Calculated properties

NaDySe2 (R-3m, no. 166) was studied in r2SCAN+rVV10, where its rms displacement of Na along c at 298 K equals 0.125 angstrom, its rms vibrational amplitude of sodium in a direction perpendicular to c at 298 K equals 0.138 angstrom, its rms displacement of Dy along c at 298 K equals 0.103 angstrom, its rms vibrational amplitude of dysprosium in a direction perpendicular to c at 298 K equals 0.084 angstrom, its rms displacement of Se along c at 298 K equals 0.095 angstrom and its rms vibrational amplitude of selenium in a direction perpendicular to c at 298 K equals 0.090 angstrom. AgCuGa2Se4 (I-4, no. 82) was studied in DFT (r2SCAN), where its rms displacement of Ag along c at 298 K equals 0.156 angstrom, its rms vibrational amplitude of silver in a direction perpendicular to c at 298 K equals 0.155 angstrom, its rms displacement of Cu along c at 298 K equals 0.142 angstrom, its rms vibrational amplitude of copper in a direction perpendicular to c at 298 K equals 0.141 angstrom, its rms displacement of Ga along c at 298 K equals 0.102 angstrom and its rms vibrational amplitude of gallium in a direction perpendicular to c at 298 K equals 0.106 angstrom. HfVSi (P4/nmm) was studied in DFT (r2SCAN), where its rms displacement of Hf along c at 298 K equals 0.056 angstrom, its rms vibrational amplitude of hafnium in a direction perpendicular to c at 298 K equals 0.059 angstrom, its rms displacement of V along c at 298 K equals 0.053 angstrom, its rms vibrational amplitude of vanadium in a direction perpendicular to c at 298 K equals 0.066 angstrom, its rms displacement of Si along c at 298 K equals 0.063 angstrom and its rms vibrational amplitude of silicon in a direction perpendicular to c at 298 K equals 0.064 angstrom. Within DFT (r2SCAN), LaAlSe2 (Pm) is found to have an rms displacement of La along the a axis at 298 K of 0.079 angstrom, an rms displacement of La along the b axis at 298 K of 0.077 angstrom, an rms displacement of La along c at 298 K of 0.084 angstrom, an rms displacement of Al along the a axis at 298 K of 0.123 angstrom, an rms displacement of Al along the b axis at 298 K of 0.097 angstrom and an rms displacement of Al along c at 298 K of 0.093 angstrom.